According to r²SCAN, a (116) slab of Co2DyGe2 (I4/mmm, No. 139) has a surface energy γ of 1.45 J/m2.

According to PBEsol+DMFT, SrAgVTe3 (P21/m) has a largest paramagnetic-state d-shell local moment at long times of 2.524 Bohr magnetons and a max. instantaneous d moment of 2.829 Bohr magnetons.

At the PET-OMat-S (machine-learned potential) level, SrSnS$_{2}$ (Pmc2$_{1}$, orthorhombic) (remark: doubtful: it includes the strain energy of another functional's geometry) shows a formation energy per atom of -1.30 eV/atom.

According to r2SCAN+rVV10, RbAg$_{3}$GeS$_{4}$ (P2$_{1}$/m, monoclinic) has a hull distance of 52 meV/atom, a cohesion energy of 3.45 eV/atom and a calculated density of 4.59 g/cc.

According to r2SCAN+rVV10, TaNi2Te3 (P21/m) has a formation energy per atom of -0.38 eV/atom.

According to r²SCAN, ZrTa2C3 (P-3m1) has a formation energy per atom of -0.83 eV/atom.

At the r²SCAN level, IrCuB (Fdd2, orthorhombic) shows an unscreened plasma energy of the conduction electrons of 2.52 eV, a smallest principal Drude plasma energy ħω_p of 2.24 eV, a lowest bulk plasmon energy of 22.86 eV, a total solar absorptance of an opaque surface of 47 %, a visible transmittance T$_{vis}$ at a film thickness of 10 nm of 25 % and a bandwidth of hyperbolic dispersion of 0.00 eV.

At the r2SCAN+rVV10 level, Sb$_{26}$Se$_{37}$S$_{37}$ glass (at.%) (remark: a learned potential made the glass; its conductivities tend to be high) shows a Cahill minimum lattice thermal conductivity at 300 K of 0.28 W/(m·K), a high-temperature limit of the Cahill-Pohl minimum thermal conductivity of 0.29 W/(m·K), a compressional wave velocity of 2.34 km/s and a v$_{T}$ of 1.26 km/s.

According to r²SCAN, a NbW$_{3}$(015) slab (Immm, orthorhombic) has a surface energy γ of 3.69 J/m2.

At the GGA-PBEsol level, Cs$_{3}$RbS$_{2}$ (P$\bar{4}$m2, tetragonal) (remark: without LO-TO splitting) shows a top zone-centre optical mode of 176 cm⁻¹.

At the r²SCAN level, Ag6HgF8 (R-3) shows an electron band mass of 0.44 mₑ.

At the r²SCAN level, IrPTe (Pca2$_{1}$, orthorhombic) shows a mean atomic volume of 18.7 Å^3/atom.